CrVO5 (Pnma) / r2SCAN+U / spacing between the uppermost valence band and the next one of like spin: 0.00 eV